When plutonium antimonide (No. 225) is calculated with PET-OMat-S (machine-learned potential), the max. Γ phonon freq. (computed cell) is 139.2 1/cm. We ran r2SCAN+U on Cs$_3$Rb$_3$NiF$_8$ (No. 166) and found that its DOS effective mass m$_d$* of the conduction band is 0.50 m0, its conduction band effective density of states N$_c$ at 300 K is 8.9e+18 per cm³, its energy distance to the next-lowest conduction band with the same spin orientation is 1.23 eV, its energy distance to the bottom of the conduction band of opposite spin is 0.03 eV, its effective mass of a hole (m*$_h$) is 12 m0 and its hole density-of-states effective mass is 15 m0. When Ba$_3$Fe$_2$ZrO$_9$ (No. 164) is calculated with r2SCAN+U, the shortest Fe–O bond length is 1.95 Å, the shortest Zr–O bond length is 2.09 Å and the shortest Ba–O bond length is 2.81 Å. When indium orthoniobate (No. 13) is calculated with DFT-r2SCAN, the mass per unit volume is 6.22 g/cm3, the E$_{compound}$ − E$_{competing}$ phases is -54 meV atom⁻¹ and the cohesive energy (E$_{coh}$) is 5.85 eV atom⁻¹.